First-principles data

Q: What does PBEsol+DMFT give for Sc2HfNiCu2Al3 (Amm2)?
A: The electronic specific-heat coefficient γ is 12.762 mJ/(mol K²).

Q: What does PBEsol+DMFT give for CoPt5 (Cmmm)?
A: The electronic specific-heat coefficient γ is 83.28 mJ/(mol K²).

Q: What does PBEsol+DMFT give for NbWC2 (Pmm2) (3 + 3 superlattice)?
A: The electronic specific-heat coefficient γ is 7.452 mJ/(mol K²).

Q: What does r2SCAN give for CaAu4In5 (C2/m)?
A: The energy above hull (E_hull) is 80 meV/atom, the cohesive energy of the solid is 3.16 eV atom⁻¹, the DOS at E_F is 0.36 per eV per atom, the bare Sommerfeld coefficient is 8.5 mJ/(mol K²), the theoretical density is 9.97 g/cm³ and the formation energy with SOC is -0.384 eV atom⁻¹.

Q: What does PBEsol+DMFT give for Cu2NiAlTe4 (I-42m)?
A: The electronic specific-heat coefficient γ is 14.272 mJ/(mol K²).

Task: estimate the r²SCAN+DMFT at 600 K with a fixed double counting result for CaHoNi2As2 (P63/mmc) (remark: 4f levels left out).
Answer: minimum of the magnetic-ion character at the VBM and at the CBM (DMFT, 0 if gapless or if the gap is set by a wide band) 0.00 % and electronic heat capacity coefficient by DMFT 4.464 mJ/(mol K²)

Q: What does r²SCAN+rVV10 give for FeNb4V3Se20 (Pm)?
A: The energy above hull (E_hull) is 5 meV/atom, the cohesive energy of the solid is 4.37 eV atom⁻¹, the DOS at E_F is 0.32 per eV per atom, the bare Sommerfeld coefficient is 20.7 mJ/(mol K²) and the theoretical density is 5.91 g/cm³.

Q: What does PBEsol give for Ru2GeSi (Fm-3m)?
A: The lowest Γ-point phonon frequency excluding acoustic modes (imaginary reported as negative) is 190.5 1/cm, the directionally averaged linear coefficient of thermal expansion (CTE) at room temperature is 8.657 ppm/°C, the Grüneisen parameter at room temperature is 2.280, the C_p at room temperature is 93.12 J/(mol K) and the S at 298.15 K is 107.28 J/(mol K).

Q: What does r²SCAN+rVV10 give for Y6Si2PTe3 (C2/m)?
A: The energy above hull (E_hull) is 2 meV/atom, the cohesive energy of the solid is 5.39 eV atom⁻¹, the DOS at E_F is 0.20 per eV per atom, the bare Sommerfeld coefficient is 5.8 mJ/(mol K²), the theoretical density is 5.20 g/cm³ and the formation energy with SOC is -1.491 eV atom⁻¹.

Q: What does PBEsol+DMFT give for PtCo4Ni3 (Pmm2)?
A: The electronic specific-heat coefficient γ is 163.76 mJ/(mol K²).

Q: What does r2SCAN give for BaTh(PO4)2 (C2/c)?
A: The vibrational entropy at 50 K is 28 J/(mol K), the vibrational entropy at 100 K is 77 J/(mol K), the vibrational entropy at 200 K is 168 J/(mol K), the vibrational entropy at 298 K is 241 J/(mol K), the vibrational entropy at 600 K is 406 J/(mol K) and the vibrational entropy at 1000 K is 545 J/(mol K).

Q: What does r2SCAN give for WRh2Ir (Ama2)?
A: The energy above hull (E_hull) is 0.0 meV/atom, the cohesive energy of the solid is 6.81 eV atom⁻¹, the DOS at E_F is 0.68 per eV per atom, the bare Sommerfeld coefficient is 6.44 mJ/(mol K²), the theoretical density is 17.04 g/cm³ and the formation energy with SOC is -0.316 eV atom⁻¹.

Task: estimate the r²SCAN+rVV10 result for a-Se-Sb-Ge (20 at.% Sb and 14 at.% Ge, balance Se) (remark: a learned potential made the glass).
Answer: phonon entropy at room temperature 5.12 k_B per atom and vibrational zero-point energy 25.1 meV/atom

Q: What does r²SCAN+U give for RbNiRu2O8 (C2/m)?
A: The energy above hull (E_hull) is 61 meV/atom, the DOS at E_F is 0.29 per eV per atom, the bare Sommerfeld coefficient is 8.2 mJ/(mol K²) and the theoretical density is 4.12 g/cm³.

Task: estimate the r2SCAN result for VNi6Pt2 (C2/m).
Answer: energy above hull (E_hull) 32 meV/atom, cohesive energy of the solid 5.07 eV atom⁻¹, DOS at E_F 0.90 per eV per atom, bare Sommerfeld coefficient 19.17 mJ/(mol K²), theoretical density 12.3 g/cm³ and formation energy with SOC -0.188 eV atom⁻¹

Q: What does r2SCAN give for Ti5Nb5Si6 (Amm2)?
A: The energy above hull (E_hull) is 70 meV/atom, the cohesive energy of the solid is 5.96 eV atom⁻¹, the DOS at E_F is 0.71 per eV per atom, the bare Sommerfeld coefficient is 26.7 mJ/(mol K²) and the theoretical density is 5.82 g/cm³.

Task: estimate the r2SCAN result for Ir2Pt (I4/mmm).
Answer: energy above hull (E_hull) 51 meV/atom, cohesive energy of the solid 6.59 eV atom⁻¹, DOS at E_F 1.16 per eV per atom, bare Sommerfeld coefficient 8.22 mJ/(mol K²), theoretical density 21.98 g/cm³ and formation energy with SOC 0.052 eV atom⁻¹

Task: estimate the PBEsol+DMFT result for Ta2Ti2BiSb (I4mm).
Answer: electronic specific-heat coefficient γ 8.322 mJ/(mol K²)

Task: estimate the r2SCAN result for Zr2RhPt5 (Pbam).
Answer: energy above hull (E_hull) 0.0 meV/atom, cohesive energy of the solid 6.74 eV atom⁻¹, DOS at E_F 0.42 per eV per atom, bare Sommerfeld coefficient 7.84 mJ/(mol K²), theoretical density 16.31 g/cm³ and formation energy with SOC -1.058 eV atom⁻¹

Q: What does r²SCAN+U+rVV10 give for rhombohedral chromium tribromide (CrBr3)?
A: The heat capacity at constant volume (50 K) is 35.6 J/(mol K), the heat capacity at constant volume (100 K) is 67.2 J/(mol K), the heat capacity at constant volume (200 K) is 88.4 J/(mol K), the heat capacity at constant volume (298 K) is 94.4 J/(mol K), the heat capacity at constant volume (600 K) is 98.4 J/(mol K) and the heat capacity at constant volume (1000 K) is 99.2 J/(mol K).
Experimentally, it has a heat capacity of 96.4 J/(mol K) (298.15 K).

Q: What does r²SCAN+rVV10 give for a-Ge-Te-Se (33 at.% Te and 24 at.% Se, balance Ge) (remark: a learned potential made the glass)?
A: The phonon entropy at room temperature is 5.24 k_B per atom and the vibrational zero-point energy is 23.2 meV/atom.

Q: What does r2SCAN give for CrMo2S4 (C2/c)?
A: The energy above hull (E_hull) is 16 meV/atom, the cohesive energy of the solid is 4.68 eV atom⁻¹, the DOS at E_F is 0.19 per eV per atom, the bare Sommerfeld coefficient is 3.08 mJ/(mol K²) and the theoretical density is 5.30 g/cm³.

Task: estimate the r2SCAN result for YCuGa2 (R-3m).
Answer: energy above hull (E_hull) 51 meV/atom, cohesive energy of the solid 3.97 eV atom⁻¹, DOS at E_F 0.34 per eV per atom, bare Sommerfeld coefficient 3.20 mJ/(mol K²) and theoretical density 6.50 g/cm³

Task: estimate the r²SCAN+U result for NiIr2O6 (P42/mnm).
Answer: energy above hull (E_hull) 0.0 meV/atom, DOS at E_F 0.29 per eV per atom, bare Sommerfeld coefficient 6.21 mJ/(mol K²), theoretical density 9.59 g/cm³ and formation energy with SOC -1.079 eV atom⁻¹

Task: estimate the r2SCAN result for Ce5YP6 (C2/m).
Answer: energy above hull (E_hull) 5 meV/atom, cohesive energy of the solid 5.47 eV atom⁻¹, DOS at E_F 1.07 per eV per atom, bare Sommerfeld coefficient 30.1 mJ/(mol K²) and theoretical density 5.31 g/cm³

Q: What does PBEsol+DMFT give for W2VSnSe8 (P3m1) (on the lattice of W2VSnS8)?
A: The electronic specific-heat coefficient γ is 19.92 mJ/(mol K²).

Q: What does r2SCAN give for Sc3Zr3MnTe2 (P-62m)?
A: The energy above hull (E_hull) is 19 meV/atom, the cohesive energy of the solid is 4.72 eV atom⁻¹, the DOS at E_F is 0.63 per eV per atom, the bare Sommerfeld coefficient is 13.41 mJ/(mol K²), the theoretical density is 5.95 g/cm³ and the formation energy with SOC is -0.614 eV atom⁻¹.

Task: estimate the r2SCAN result for PdPt2Cu3 (P4/mmm).
Answer: energy above hull (E_hull) 24 meV/atom, cohesive energy of the solid 4.66 eV atom⁻¹, DOS at E_F 0.65 per eV per atom, bare Sommerfeld coefficient 9.18 mJ/(mol K²), theoretical density 14.19 g/cm³ and formation energy with SOC -0.130 eV atom⁻¹

Q: What does r2SCAN give for Rb2LiLa(BO3)2 (P21/c)?
A: The vibrational entropy at 50 K is 34 J/(mol K), the vibrational entropy at 100 K is 95 J/(mol K), the vibrational entropy at 200 K is 197 J/(mol K), the vibrational entropy at 298 K is 275 J/(mol K), the vibrational entropy at 600 K is 442 J/(mol K) and the vibrational entropy at 1000 K is 581 J/(mol K).

Task: estimate the r²SCAN+rVV10 result for CsTl2CdCl5 (I4/mcm).
Answer: vibrational entropy at 50 K 111.6 J/(mol K), vibrational entropy at 100 K 223.2 J/(mol K), vibrational entropy at 200 K 360.9 J/(mol K), vibrational entropy at 298 K 446.4 J/(mol K), vibrational entropy at 600 K 601.2 J/(mol K) and vibrational entropy at 1000 K 715.5 J/(mol K)

Task: estimate the r2SCAN result for AuHfN (I4/mmm).
Answer: energy above hull (E_hull) 56 meV/atom, cohesive energy of the solid 6.08 eV atom⁻¹, DOS at E_F 0.21 per eV per atom, bare Sommerfeld coefficient 1.47 mJ/(mol K²), theoretical density 13.33 g/cm³ and formation energy with SOC -1.233 eV atom⁻¹

Task: estimate the PBEsol+DMFT result for Mg4RhNi (P4/mmm).
Answer: electronic specific-heat coefficient γ 5.772 mJ/(mol K²)